Computed values

| compound | space group | method | real part of the relative permittivity at 633 nm | imaginary part of the dielectric function at 633 nm |
|---|---|---|---|---|
| Y3SbTe2 | Immm | r²SCAN+rVV10 | 3.7 | 3.4 |